Computed values

Crystal  Symmetry  Case  Theory  Result
lanthanum monosilicide (LaSi)  Cmcm, no. 63  -  r2SCAN, harmonic  band-edge frequency ratio f_upper/f_lower of the first phononic bandgap calculated with r2SCAN (1 if no gap exists) 1.34; r2SCAN-calculated energy of zero-point motion 30.9 meV per atom; r2SCAN vibrational entropy at 298 K 68.6 J/(mol K)
IrTe5  C2/m  -  r2SCAN+rVV10  hull distance 65 meV per atom; cohesive energy per atom 3.48 eV atom⁻¹; DOS at EF 0.49 per eV per atom; unrenormalised electronic heat capacity coefficient 6.90 mJ/(mol K²); D_calc 8.15 g/cc; formation energy per atom including spin-orbit coupling -0.117 eV atom⁻¹
HfPd9Ag2  P4/mmm, no. 123  -  DFT-r2SCAN  hull distance 28 meV per atom; cohesive energy per atom 4.41 eV atom⁻¹; DOS at EF 0.73 per eV per atom; unrenormalised electronic heat capacity coefficient 20.8 mJ/(mol K²); D_calc 11.99 g/cc; formation energy per atom including spin-orbit coupling -0.330 eV atom⁻¹
La2Sc3Si4  P21/c, no. 14  -  DFT-r2SCAN  hull distance 0.0 meV per atom; cohesive energy per atom 5.13 eV atom⁻¹; DOS at EF 0.82 per eV per atom; unrenormalised electronic heat capacity coefficient 17.28 mJ/(mol K²); D_calc 4.36 g/cc
Sr2LaPt9  R-3m, no. 166  -  DFT-r2SCAN  hull distance 12 meV per atom; cohesive energy per atom 5.76 eV atom⁻¹; DOS at EF 0.61 per eV per atom; unrenormalised electronic heat capacity coefficient 17.2 mJ/(mol K²); D_calc 14.88 g/cc; formation energy per atom including spin-orbit coupling -0.844 eV atom⁻¹
Cs5UO6  C2/m, no. 12  -  DFT-r2SCAN  hull distance 52 meV per atom; cohesive energy per atom 4.31 eV atom⁻¹; DOS at EF 0.19 per eV per atom; unrenormalised electronic heat capacity coefficient 5.5 mJ/(mol K²); D_calc 5.76 g/cc; formation energy per atom including spin-orbit coupling -2.193 eV atom⁻¹
NbMn2  Fd-3m, no. 227  -  DFT-r2SCAN  hull distance 55 meV per atom; cohesive energy per atom 4.30 eV atom⁻¹; DOS at EF 1.12 per eV per atom; unrenormalised electronic heat capacity coefficient 7.89 mJ/(mol K²); D_calc 7.64 g/cc
Pd5Cd  Cmmm  -  DFT-r2SCAN  hull distance 0.0 meV per atom; cohesive energy per atom 3.80 eV atom⁻¹; DOS at EF 1.04 per eV per atom; unrenormalised electronic heat capacity coefficient 14.70 mJ/(mol K²); D_calc 11.49 g/cc
Y3Ni5Al19  Cmcm  -  DFT-r2SCAN  hull distance 7 meV per atom; cohesive energy per atom 4.38 eV atom⁻¹; DOS at EF 0.26 per eV per atom; unrenormalised electronic heat capacity coefficient 16.2 mJ/(mol K²); D_calc 4.12 g/cc
Mg2Rh6C  Fm-3m, no. 225  -  PBEsol+DMFT  Sommerfeld parameter γ 18.423 mJ/(mol K²)
Y6SbO12  R-3, no. 148  -  DFT-r2SCAN  hull distance 27 meV per atom; cohesive energy per atom 6.61 eV atom⁻¹; DOS at EF 0.43 per eV per atom; unrenormalised electronic heat capacity coefficient 19.4 mJ/(mol K²); D_calc 5.46 g/cc; formation energy per atom including spin-orbit coupling -3.380 eV atom⁻¹
Sr3Pd2Cu4  C2/m, no. 12  -  DFT-r2SCAN  hull distance 46 meV per atom; cohesive energy per atom 3.50 eV atom⁻¹; DOS at EF 0.37 per eV per atom; unrenormalised electronic heat capacity coefficient 7.83 mJ/(mol K²); D_calc 6.02 g/cc
RaCrN2  Cmce  -  DFT-r2SCAN  hull distance 12 meV per atom; cohesive energy per atom 4.51 eV atom⁻¹; DOS at EF 0.17 per eV per atom; unrenormalised electronic heat capacity coefficient 1.56 mJ/(mol K²); D_calc 7.40 g/cc; formation energy per atom including spin-orbit coupling -0.878 eV atom⁻¹
TaTiMn4B2  Amm2, no. 38  -  PBEsol+DMFT  Sommerfeld parameter γ 31.480 mJ/(mol K²)
TiTe2  P63mc  on the lattice of ZrTe2  PBEsol+DMFT  Sommerfeld parameter γ 4.617 mJ/(mol K²)
FeMn3B2  Fmm2  -  PBEsol+DMFT  Sommerfeld parameter γ 21.600 mJ/(mol K²)